DFT results

| crystal | space group | theory | result |
|---|---|---|---|
| NaPdInF6 | P-31c, No. 163 | r2SCAN | electron DOS effective mass 22 m_0; conduction-band effective DOS at 300 K 2.6e+21 cm^-3; gap to the next-higher conduction band in the same spin channel 0.00 eV; energy distance to the bottom of the conduction band of opposite spin 1.14 eV; hole effective mass m_h* 43 m_0; m_dh* 28 m_0 |
| hydrogen (H) | Pa-3, No. 205 | r²SCAN+rVV10 | electron DOS effective mass 2.1 m_0; conduction-band effective DOS at 300 K 7.7e+19 cm^-3; energy separation to the next conduction band 0.00 eV; hole effective mass m_h* 4.0 m_0; m_dh* 21 m_0; effective density of states in the valence band at 300 K 2.4e+21 cm^-3 |
| Ba2CaF6 | Immm, No. 71 | r2SCAN | electron DOS effective mass 0.54 m_0; conduction-band effective DOS at 300 K 9.9e+18 cm^-3; energy separation to the next conduction band 0.61 eV; hole effective mass m_h* 16 m_0; m_dh* 15 m_0; effective density of states in the valence band at 300 K 1.5e+21 cm^-3 |
| Ba3Ca3Cr2N8 | P212121 | r2SCAN | electron DOS effective mass 3.0 m_0; conduction-band effective DOS at 300 K 1.3e+20 cm^-3; energy separation to the next conduction band 0.00 eV; hole effective mass m_h* 6.5 m_0; m_dh* 7.0 m_0; effective density of states in the valence band at 300 K 4.6e+20 cm^-3 |
| K2Zn3S4 | Ibam, No. 72 | r2SCAN | electron DOS effective mass 0.28 m_0; conduction-band effective DOS at 300 K 3.8e+18 cm^-3; energy separation to the next conduction band 0.72 eV; hole effective mass m_h* 1.9 m_0; m_dh* 4.8 m_0; effective density of states in the valence band at 300 K 2.6e+20 cm^-3 |
| BaCaZnSb2 | Cmc2_1, No. 36 | r²SCAN+rVV10 | electron DOS effective mass 0.40 m_0; conduction-band effective DOS at 300 K 6.3e+18 cm^-3; energy separation to the next conduction band 1.26 eV; hole effective mass m_h* 0.37 m_0; m_dh* 0.68 m_0; effective density of states in the valence band at 300 K 1.4e+19 cm^-3 |
| Rb2NaPdF6 | I4/mmm, No. 139 | r2SCAN | electron DOS effective mass 2.9 m_0; conduction-band effective DOS at 300 K 1.2e+20 cm^-3; gap to the next-higher conduction band in the same spin channel 0.53 eV; hole effective mass m_h* 15 m_0; m_dh* 13 m_0; effective density of states in the valence band at 300 K 1.1e+21 cm^-3 |
| brannerite-type copper metavanadate | C2/m, No. 12 | r2SCAN | electron DOS effective mass 22 m_0; conduction-band effective DOS at 300 K 2.5e+21 cm^-3; gap to the next-higher conduction band in the same spin channel 1.09 eV; hole effective mass m_h* 6.8 m_0; m_dh* 6.6 m_0; effective density of states in the valence band at 300 K 4.2e+20 cm^-3 |